{"compound": "anti-K2NiF4-type Ca4As2O", "method": "MACE-MPA-0+D3(BJ) (machine-learned potential)", "ΔH_f [eV atom⁻¹]": -1.84}
{"compound": "cobalt(IV) oxide (CoO2)", "space_group": "Cmcm, No. 63", "method": "r2SCAN+U", "ΔH_f [eV atom⁻¹]": -0.67}
{"compound": "EuBrCl", "space_group": "Pnma, No. 62", "method": "DFT (r2SCAN)", "ΔH_f [eV atom⁻¹]": -2.56}
{"compound": "TlPaOBr4", "space_group": "C2/m, No. 12", "method": "r2SCAN+rVV10", "ΔH_f [eV atom⁻¹]": -1.93}
{"compound": "Li2Ca2O3", "space_group": "Immm, No. 71", "method": "DFT (r2SCAN)", "ΔH_f [eV atom⁻¹]": -2.38}
{"compound": "lithium metaphosphate (LiPO3)", "space_group": "Ama2, No. 40", "method": "r2SCAN+rVV10", "ΔH_f [eV atom⁻¹]": -2.46, "lab value": "LiPO3 (monoclinic, P2/c): formation enthalpy -1254.8 kJ/mol (298 K)"}
{"compound": "ordered Sr0.5Ca2.5P2", "space_group": "P2/m, No. 10", "method": "LAK", "ΔH_f [eV atom⁻¹]": -1.29}
{"compound": "GeAs2Te", "space_group": "R3m, No. 160", "method": "r2SCAN+rVV10", "ΔH_f [eV atom⁻¹]": 0.01}